La₄ON₂ (#166) was studied in r2SCAN+rVV10, where its absorption of a small sphere in water (400 to 700 nm) equals 26 μm²/μm³ and its absorption of a small sphere in water (700 to 1350 nm) equals 12 μm²/μm³.

Li₃Mg₂OsO₆ (#12) was studied in r2SCAN meta-GGA, where its sizes of spin moments (with spin-orbit coupling, Os) equals 1.37 μB.

AgNTe₂ (#65) was studied in r2SCAN+rVV10, where its electrons per atom (filled shells, Te 5p) equals 4.2 and its band centre from the Fermi level (filled shells, Te 5p) equals -2.66 eV.

Sr₅TeSe₄ (#87) (temp. 600 K) was studied in r2SCAN+rVV10, where its cubic forces at classical thermal displacements percent of harmonic equals 26, its four phonon percent of heat carrying phonons scattering equals 20 and its tunnelling percent of conductivity equals 8.

Within G0W0+BSE, Cs₂RbGaF₆ (#225) is found to have a binding energy of the lowest direct exciton of 1.641 eV, an energy of the lowest bright exciton of 8.964 eV and a refractive index at 589 nm with excitons of 1.501.

Within r2SCAN meta-GGA, Ag₆PdF₁₂ (#148) is found to have a magnetic moment of 0.11 μB/atom.

LiLuW₂O₈ (#13) was studied in HSE06 hybrid DFT, where its calculated band gap equals 5.11 eV.

Within r2SCAN meta-GGA, double perovskite Sr₂ZnMoO₆ (#87) is found to have an electron Frohlich coupling of 3.70, an electron polaron binding of 263 meV, an electron polaron mass of 5.0 m_e and a mean longitudinal polar phonon of 68 meV.

Within r2SCAN meta-GGA, Sc₂MgBi (#123) is found to have a magnetic moment of 0.00 μB/atom.

Within r2SCAN meta-GGA, Ca4Cu2ZnSn5 (Pm) is found to have an energy given off on taking up N2 of 1.36 eV per molecule and a mass that the first step takes up as N2 of 0.9 %.

Within r2SCAN+rVV10, InHfTe₂ (#160) is found to have a wavelength (dip in reflectance) of 540 nm and a reflectance (dip in reflectance) of 34 %.

Sr3LaRhO6 (R-3c) was studied in r2SCAN meta-GGA, where its nearest neighbours (Rh–O) equals 2.10 Å, its nearest neighbours (La–O) equals 2.41 Å and its nearest neighbours (Sr–O) equals 2.60 Å.

Within r2SCAN with HSE06 band edges, a hydrogen interstitial in IrPTe (#61) (in the growth limit that most favours this defect) is found to have a formation energy with Fermi level at valence band top (charge +1) of 1.01 eV and a formation energy with Fermi level at valence band top (charge -1) of 3.32 eV.

ZrTaGaC (#187) was studied in r2SCAN meta-GGA, where its bulk modulus equals 173 GPa.

WMo3 (R-3m) was studied in r2SCAN meta-GGA, where its percent change of axes for 1 percent of volume (a) equals 0.33 and its percent change of axes for 1 percent of volume (c) equals 0.34.

Within r2SCAN meta-GGA, K2Zn3AlF12 (R-3m) is found to have a volume of 14.4 Å³/atom.

Ti₂SeS₃ (#166) was studied in r2SCAN+rVV10, where its nearest neighbours (Ti–S) equals 2.42 Å and its nearest neighbours (Ti–Se) equals 2.54 Å.

Nitrogen on the oxygen site in yttrium oxyfluoride (YOF) (#62) was studied in HSE06 hybrid DFT, where its transition level above valence band (+3/+2) equals 1.40 eV, its transition level below conduction band (+3/+2) equals 5.25 eV, its transition level above valence band (0/-1) equals 2.32 eV and its transition level below conduction band (0/-1) equals 4.34 eV.

Within r2SCAN+rVV10, ZrAs2Se (P4mm) is found to have a nearest neighbours (As–As) of 2.57 Å and a nearest neighbours (Zr–Se) of 2.80 Å.

The (110) surface of TiV3O9 (C2/c) (ending in O over O and O and, on the other side, ending in O over V) was studied in r2SCAN meta-GGA, where its mean surface energy equals 0.63 J/m² and its mean tensile surface stress averaged over directions equals 0.6 N/m.

MoO(P₂O₇) (#12) was studied in r2SCAN+rVV10, where its electron effective mass equals 1.30 m_e.

Within r2SCAN meta-GGA, La2CuScS5 (Cmc21) is found to have an energy above hull of 16 meV/atom, a cohesive energy of 5.47 eV/atom and a density of 4.76 g/cm³.

lanthanum tantalate (LaTaO₄) (#15) was studied in r2SCAN meta-GGA, where its bulk modulus equals 137 GPa.

Within DFT (PBEsol), Ru₂Co₈In₅Ga (#139) is found to have a density of states within about 0.4 eV of the Fermi level of 0.955 states/eV per atom, a spin polarisation near the Fermi level of -24.71 %, a largest spin moment on one atom of 1.326 μB and an energy of mixing from RuCo4Ga3 and RuCo4In3 in the P4/mmm structure of 19.12 meV/atom.

CuHF₃ (#14) was studied in r2SCAN meta-GGA, where its electron effective mass equals 26.00 m_e.

Within r2SCAN+rVV10 shifted to the HSE06 gap, YAuGeTe₃ (#11) is found to have a calculated onset above band gap of 0.18 eV, an onset of direct absorption at 10 per μm of 1.70 eV, a direct absorption at 589 nm of 32 per μm and an efficiency of an ideal solar cell 0.5 μm thick by direct absorption of 24.1 %.

Ba₃Ag₄Au₂ (#12) was studied in r2SCAN meta-GGA, where its elastic constant (C46) equals 1.9 GPa.

Within r2SCAN+rVV10, amorphous Ge₁₇In₂₀Te₆₃ (remark: a learned potential made the glass) is found to have a mean Born charge (Ge) of 2.15 e, a mean Born charge (In) of 3.00 e and a mean Born charge (Te) of -1.50 e.

Within r2SCAN meta-GGA, WPd4Pt (P2/m) is found to have a states at the Fermi level of 0.72 per eV per atom.

ScBrI2 (C2/m) (at 6 GPa) was studied in DSH, where its calculated smallest direct gap equals 2.556 eV.

Within r2SCAN meta-GGA, LaMgGa₃ (#63) is found to have a states at the Fermi level of 0.45 per eV per atom.

Within r2SCAN meta-GGA, scheelite-type silver perrhenate is found to have a shear modulus of 12.9 GPa, a Young's modulus of 35.6 GPa, a Poisson ratio of 0.38, a density of 7.13 g/cm³, a hydrostatic bulk modulus of 48.1 GPa and a universal anisotropy index of 0.17. In experiments on it, the density is 7.05 g/cm³ (298 K) and the bulk modulus is 31 GPa.